First-principles data

Cd3(BO3)2 (P-1); r2SCAN; calculated min. direct gap: 2.47 eV